Within r2SCAN with HSE06 band edges, the SiGe (001)–Au2Bi interface (remark: this method failed its lab check) is found to have an electron barrier of 0.77 eV.
Within r2SCAN+rVV10 with HSE06 band edges, the Au (001)/CaF2 (111) interface is found to have an electron barrier of 4.57 eV.